2H-molybdenum(IV) sulfide, defect pair of hydrogen at an interstitial site and a molybdenum monovacancy
functional: HSE06
remark: shallow levels aren't counted
highest stable q: 0 e